With BLYP, we obtain for rhombohedral SnSi3 [R-3m, no. 166] a volume of the conventional unit cell (hexagonal axes) of 616.5 Å³, a number of formula units Z of 6 and a volume per atom of 25.69 Å³.

With N12, we obtain for tetragonal Na4OCl2 [I4/mmm, no. 139] a cell volume V (14 atoms) of 275.8 Å³.

Calculations on rhombohedral SnLi2I4 [R-3m, no. 166] with r2SCAN+rVV10 yield a cell volume V (hexagonal axes, Z = 3) of 753.3 Å³.

With DFT-r2SCAN, we obtain for rhombohedral HgZn3Mg4F8 [R-3m, no. 166] a unit-cell volume (hexagonal axes) of 779.8 Å³ and a number of formula units Z of 3.

Calculations on orthorhombic Cu2SiSSe2 [Cmc21, no. 36] with DFT-r2SCAN yield a unit cell volume of 467.6 Å³ and a number of formula units Z of 4.

With GFN1-xTB (tight binding), we obtain for rhombohedral Ti2Ge5C7 [R3m, no. 160] a cell volume V (hexagonal axes, Z = 3) of 511.0 Å³.

With r2SCAN+U, we obtain for triclinic Fe2MgBa2B2P4O18 [P1, no. 1] a cell volume (Z = 1) of 351.8 Å³.

With DFT-r2SCAN, we obtain for rhombohedral RbTlI2O6 [R3m, no. 160] a unit cell volume (hexagonal axes) of 558.3 Å³, a number of atoms in the cell of 30 and a volume per atom of 18.61 Å³.

With DFT-PBEsol, we obtain for La2PdAl2 [C2/m] a unit cell volume (20 atoms) of 464.0 Å³.

With DFT-r2SCAN, we obtain for monoclinic Be2LaH7 [P21, no. 4] a cell volume (20 atoms) of 203.4 Å³ and a volume per atom of 10.17 Å³.

Calculations on ZnBe2N2 [P-3m1] with PET-MAD-S 1.6 (machine-learned potential) yield a unit-cell volume (5 atoms) of 38.48 Å³.

Calculations on YRh2Ge2 [I4/mmm] with DFT-PBEsol yield a unit cell volume (Z = 2) of 170.8 Å³.

With PET-OMat-S (machine-learned potential), we obtain for ZB GaAs a volume of the conventional unit cell (Z = 4) of 190.6 Å³.

With RPBE, we obtain for monoclinic Ti2SiGe [C2/m, no. 12] a unit cell volume (8 atoms) of 127.6 Å³.

Calculations on rhombohedral InNaO2 [R-3m, no. 166] with DFT-PBE yield a volume of the conventional unit cell (hexagonal axes) of 157.2 Å³ and a number of formula units Z of 3.

Calculations on cubic Laves phase Ir2Lu with MACE-MPA-0 (a learned potential that was trained on PBE), at its own relaxed structure and not DFT's yield a unit cell volume (24 atoms) of 423.8 Å³.

With DFT-r2SCAN, we obtain for B2 FeV (remark: doubtful) a unit cell volume of 25.25 Å³ and a number of formula units Z of 1.

With LAK, we obtain for trigonal InBN2 [P3m1, no. 156] a cell volume of 43.72 Å³ and a number of atoms in the cell of 4.

With DFT-PBEsol, we obtain for trigonal K2RbI3 [P-3m1, no. 164] a unit cell volume (6 atoms) of 269.4 Å³.

Calculations on rock-salt TiN [Fm-3m] with DFT-PBE yield a unit cell volume (Z = 4) of 76.87 Å³.

With DFT-r2SCAN, we obtain for trigonal FeBaSeO6 [P312, no. 149] a cell volume (9 atoms) of 121.5 Å³ and a volume per atom of 13.50 Å³.

With r2SCAN+U+rVV10, we obtain for monoclinic Mn4KO8 [C2/m, no. 12] a unit cell volume (26 atoms) of 370.2 Å³.

Calculations on Ba2CrTcO6 [Fm-3m] with r2SCAN+U yield a unit cell volume (Z = 4) of 507.2 Å³ and a volume per atom of 12.68 Å³.

Calculations on triclinic CuCdGe2P3As [P1, no. 1] with MACE-MPA-0 (machine-learned potential) yield a cell volume V (Z = 1) of 174.1 Å³.